Computed values

At the HSE06 level, interstitial O in PKU-5 (Al4B6O15) shows a transition level above valence band (+1/0) of 0.26 eV, a transition level below conduction band (+1/0) of 7.50 eV, a transition level above valence band (0/-1) of 2.69 eV, a transition level below conduction band (0/-1) of 5.07 eV, a transition level above valence band (-1/-2) of 3.40 eV and a transition level below conduction band (-1/-2) of 4.36 eV.
At the r²SCAN with HSE06 band edges level, Ca on Y's site in Y6SeO12 (space group R-3) shows a transition level above valence band (0/-1) of 1.24 eV and a transition level below conduction band (0/-1) of 2.68 eV.
According to r²SCAN, a tellurium substitutional paired with a chlorine interstitial defect (Te_Si–Cl_i) in Si (elemental silicon) (remark: Te_Si–Cl_i(+3) is lower with its parts further apart; at or just beyond a band edge in HSE06) has a transition level above valence band (+3/+1) of -0.27 eV.
At the HSE06 level, W on Ta's site in NaBa3TaO6 (space group R-3c) shows a transition level above valence band (+1/0) of 3.72 eV, a transition level below conduction band (+1/0) of 1.20 eV, a transition level above valence band (0/-1) of 4.29 eV, a transition level below conduction band (0/-1) of 0.63 eV, a transition level above valence band (-1/-2) of 4.77 eV and a transition level below conduction band (-1/-2) of 0.15 eV.
At the HSE06 level, dysprosium-site zirconium (Zr_Dy) in double perovskite Sr2DyNbO6 (remark: further charges may be stable; 4f levels left out) shows a transition level above valence band (+1/0) of 4.53 eV and a transition level below conduction band (+1/0) of 0.34 eV.
At the HSE06 level, fluorine-site sulfur (S_F) in VOF3 (vanadyl trifluoride) (space group P21/c) (Wyckoff position 4e at (0.15, 0.64, 0.05)) shows a transition level above valence band (+3/+2) of 2.39 eV and a transition level below conduction band (+3/+2) of 3.01 eV.
According to DD-RSH-CAM, the tellurium vacancy (V_Te) in ordered Cd0.5Zn0.5Te (space group I-42d) has a transition level above valence band (+2/0) of 0.96 eV, a transition level below conduction band (+2/0) of 1.35 eV, a transition level above valence band (0/-2) of 1.95 eV and a transition level below conduction band (0/-2) of 0.36 eV.
At the HSE06 level, F on O's site next to Ti on Zr's site in monoclinic ZrO2 (space group P21/c) shows a transition level above valence band (+1/0) of 3.39 eV, a transition level below conduction band (+1/0) of 1.82 eV, a transition level above valence band (0/-1) of 4.80 eV and a transition level below conduction band (0/-1) of 0.40 eV.
At the DD-RSH-CAM level, boron-site silicon (Si_B) in LiGeBO4 (space group I-4) shows a transition level above valence band (+1/-1) of 7.09 eV and a transition level below conduction band (+1/-1) of 2.17 eV.
At the DD-RSH-CAM level, interstitial H in TmAgSe2 (space group P212121) (remark: 4f levels left out) shows a transition level above valence band (+1/-1) of 1.40 eV and a transition level below conduction band (+1/-1) of 0.89 eV.
At the DD-RSH-CAM level, the oxygen vacancy (V_O) in Ba2CaMoO6 (space group Fm-3m) (remark: further charges may be stable; The perfect crystal gains by a distortion that a defect or a carrier set off in another calculation, so it is probably unstable at 0 K, and these numbers are for the undistorted form) shows a transition level above valence band (+2/+1) of 3.60 eV and a transition level below conduction band (+2/+1) of 0.96 eV.
At the PBE0 level, germanium-site phosphorus paired with the oxygen vacancy (P_Ge–V_O) in hexagonal germanium oxide (remark: P_Ge–v_O(0) is lower with its parts further apart) shows a transition level above valence band (+1/0) of 5.10 eV and a transition level above valence band (0/-1) of 5.31 eV.
According to r²SCAN with HSE06 band edges, O vacancy in LaSbO4 (space group P21/c) (site 4e at 0.09 0.12 0.33) (remark: further charges may be stable) has a transition level above valence band (+2/0) of 2.43 eV and a transition level below conduction band (+2/0) of 2.53 eV.
At the HSE06 level, V on Mg's site in MgZn2(AsO4)2 (space group P21/c) shows a transition level above valence band (+2/+1) of 1.26 eV, a transition level below conduction band (+2/+1) of 3.63 eV, a transition level above valence band (+1/0) of 3.57 eV and a transition level below conduction band (+1/0) of 1.32 eV.
At the r²SCAN level, sulfur-site fluorine paired with sulfur-site nitrogen (F_S–N_S) in molybdenite (molybdenum(IV) sulfide) (space group P63/mmc) shows a transition level above valence band (0/-1) of 0.95 eV.
According to HSE06, F on O's site in Ba2MgC6O6N6 (space group R-3) has a transition level above valence band (+1/-1) of 3.96 eV and a transition level below conduction band (+1/-1) of 1.73 eV.